Q: What does GGA-PBEsol give for TiSi2O6 in C222, No. 21?
A: The unit cell volume is 283.4 Å³ and the number of formula units Z is 2.

Q: What does r²SCAN give for Na2Pb2Si2O9 in Cmcm, No. 63?
A: The unit cell volume is 826.8 Å³ and the number of atoms in the cell is 60.